{"compound": "Nb1 Ta1", "space_group": "No. 65", "method": "GGA-PBEsol", "volume [Å³ per atom]": 18}